Computed values

rhombohedral H3SBr (No. 160) was studied in PET-OMat-S+D3(BJ) (machine-learned potential), where its unit cell volume (hexagonal axes, Z = 3) equals 227.5 Å³.